First-principles data

CuGeO3 (space group P21/c, monoclinic), 300 K by r2SCAN meta-GGA → median mean free path of heat carriers 49 nm, median group velocity of heat-carrying phonons 3.1 km/s, median phonon lifetime (heat-carrying modes) 14 ps
SrIn2P2 (space group R-3m, rhombohedral), holes in the valence band by r²SCAN + SOC (remark: The undoped crystal's own electrons and holes change the coefficient by 10 μV/K or more up to 10¹⁸ per cm³ at 900 K, and the second set's often at heavier doping and lower temperature too. Those values hang on the gap, and on giving electrons and holes the same relaxation time. r2SCAN usually makes a gap too narrow. HSE06 gives these bands a gap of 0.95 eV) → largest ratio of power factor to scattering time at 300 K 3.1 ×10¹⁰ W/(m K² s), largest ratio of power factor to scattering time at 600 K 8.2 ×10¹⁰ W/(m K² s), largest ratio of power factor to scattering time at 900 K 14 ×10¹⁰ W/(m K² s)
CuCl(100) on top of triclinic HfZrO4(001) [baddeleyite (001)] by r²SCAN+rVV10 with HSE06 band edges → valence band lineup (film measured from the substrate) 2.90 eV, conduction band lineup (film measured from the substrate) -0.10 eV
Sr2Pt4AlGe3 (space group P-4m2) by r2SCAN meta-GGA → mean Sr Bader volume 17.5 Å3, mean Pt Bader volume 25.9 Å3, mean Al Bader volume 7.8 Å3, mean Ge Bader volume 16.5 Å3
Hf2N (space group Pnnm), no spin by r2SCAN meta-GGA → calculated electronic band gap 0.00 eV
Sr2IrZn2 (space group C2/m) by r2SCAN meta-GGA → reflectance at a wavelength of 450 nm 52 %, reflectance at a wavelength of 550 nm 54 %, reflectance at a wavelength of 633 nm 51 %, reflectance at a wavelength of 650 nm 50 %
Cs5RbZnFeO5 (space group Cm) by r²SCAN+U → magnetic moment 0.31 μB/atom
Fe2GaO2(BO3) (space group Pbam, orthorhombic) by r²SCAN+U shifted to the HSE06 gap → static index of refraction (electronic only) 1.92, ε_inf 3.69, n at 589 nm 1.96, Δn (long-wavelength limit) 0.051, birefringence (λ = 589 nm) 0.056, direct absorption onset at α = 1 μm⁻¹ 3.80 eV